compound  symmetry  theory  result
Cs2KPuCl6  P21/c  r2SCAN+U  absolute value of eQV_zz/h at the potassium nucleus 0.366 MHz; highest nuclear quadrupole resonance frequency of potassium 0.205 MHz
K2GaI3  Immm  r2SCAN+rVV10  absolute value of eQV_zz/h at the gallium nucleus 1.98 MHz; highest nuclear quadrupole resonance frequency of gallium 1.09 MHz
cesium iodate  Pmn21  r²SCAN  absolute value of eQV_zz/h at the iodine nucleus 871 MHz; highest nuclear quadrupole resonance frequency of iodine 261 MHz
HfRhPdCu  Pmmm  r²SCAN  absolute value of eQV_zz/h at the copper nucleus 16.0 MHz; highest nuclear quadrupole resonance frequency of copper 8.22 MHz
SrPd2Sn  R-3m  r²SCAN  absolute value of eQV_zz/h at the palladium nucleus 149 MHz; highest nuclear quadrupole resonance frequency of palladium 44.7 MHz; electric field gradient (EFG) Vzz at tin nuclei 18.2 ×10²¹ V/m²; η of the EFG at Sn 0.00
KSr3(CO3)4  R32  r²SCAN  absolute value of eQV_zz/h at the strontium nucleus 20.8 MHz; highest nuclear quadrupole resonance frequency of strontium 3.46 MHz
BaLaSe2  R-3m  r2SCAN+rVV10  absolute value of eQV_zz/h at the lanthanum nucleus 8.42 MHz; highest nuclear quadrupole resonance frequency of lanthanum 1.80 MHz; electric field gradient (EFG) Vzz at selenium nuclei -0.16 ×10²¹ V/m²; η of the EFG at Se 0.00
ScTi2  Cmcm  r²SCAN  absolute value of eQV_zz/h at the titanium nucleus 4.79 MHz; highest nuclear quadrupole resonance frequency of titanium 0.996 MHz